DFT (r2SCAN) gives PaPbRh (space group F4̄3m, #216) a net moment of 0.00 μB per atom.
DFT (r2SCAN) gives strontium iron molybdenum oxide (space group Fm3̄m, #225) a net moment of 0.40 μB per atom. Experimentally, Sr2FeMoO6 (double perovskite, I4/m) has a saturation moment per atom of 0.36 μB.
DFT (r2SCAN) gives Li₂S₄SiTl₂ (space group C222, #21) a net moment of 0.00 μB per atom.
DFT (r2SCAN) gives AlB2P3O12 (space group C2) a net moment of 0.00 μB per atom.
r²SCAN+rVV10 predicts that Br₂Ge₃Te₂ (space group R3̄m, #166) has a net moment of 0.00 μB per atom.
hybrid DFT (HSE06) gives NaNbN2 (space group R-3m) a net moment of 0.00 μB per atom.
r²SCAN+rVV10 gives Hg₃O₄S (space group C2, #5) a net moment of 0.00 μB per atom.
PBE0 gives HgCr2O4 (space group Fd-3m) a net moment of 0.86 μB per atom.
r²SCAN+rVV10 predicts that KTl2AsCl6 (space group C2/m) has a net moment of 0.00 μB per atom.
DFT (r2SCAN) predicts that CsCu3O2 (space group P-3m1) has a net moment of 0.00 μB per atom.
DFT (r2SCAN) gives DyS₃Sc (space group Pnma, #62) (remark: 4f moments left out) a net moment of 0.00 μB per atom.
DFT (r2SCAN) predicts that B₅C₂ (space group C2, #5) has a net moment of 0.00 μB per atom.
DFT (r2SCAN) predicts that FeIrO₆Sr₂ (space group I4/mmm, #139) has a net moment of 0.00 μB per atom.
DFT (r2SCAN) predicts that FeLa₂MnO₆ (space group Fm3̄m, #225) has a net moment of 0.70 μB per atom.
DFT (r2SCAN) predicts that FeMoP₂ (space group P6₃/mmc, #194) has a net moment of 0.00 μB per atom.
DFT (r2SCAN) gives Ac₃AlN (space group P4/mbm, #127) a net moment of 0.00 μB per atom.
DFT (r2SCAN) gives NO₂SrW (space group Pmma, #51) a net moment of 0.00 μB per atom.
DFT (r2SCAN) gives Re₃TcTh₂ (space group P6₃/mmc, #194) a net moment of 0.00 μB per atom.
DFT (r2SCAN) gives CsTe₂Zr (space group P6₃/mmc, #194) a net moment of 0.00 μB per atom.
DFT (r2SCAN) predicts that Re4Pt3 (space group P4/mmm) has a net moment of 0.00 μB per atom.
r²SCAN+U predicts that NiRe2O8 (space group P-3m1) (remark: the magnetic order is undecided) has a net moment of 0.18 μB per atom.
DFT (r2SCAN) predicts that TbNi2CuSi6 (space group Cmcm) (remark: 4f moments left out) has a net moment of 0.00 μB per atom.
r²SCAN+rVV10 gives H₃PdRb₃ (space group P4/mmm, #123) a net moment of 0.00 μB per atom.
r²SCAN+D4 gives boron thiophosphate (space group I222, #23) a net moment of 0.00 μB per atom.
r²SCAN+rVV10 gives In₇N (space group P4̄m2, #115) a net moment of 0.00 μB per atom.
r²SCANh gives AsKP₂Zn₄ (space group P4/mmm, #123) a net moment of 0.00 μB per atom.
DFT (r2SCAN) predicts that Pt₂SbTl (space group P6̄m2, #187) has a net moment of 0.00 μB per atom.
DFT (PBE) predicts that BaSi₂Sr (space group Pmmn, #59) has a net moment of 0.00 μB per atom.
DFT (r2SCAN) predicts that B₃O₆Sb (space group C2, #5) has a net moment of 0.00 μB per atom.
r²SCAN+D4 gives SbCl5·H2O (space group P1) a net moment of 0.00 μB per atom.
DFT (r2SCAN) predicts that ScBe2 (space group P6/mmm) has a net moment of 0.00 μB per atom.
r²SCAN+rVV10 gives Cs₄P₄SiSn (space group P4̄2m, #111) a net moment of 0.00 μB per atom.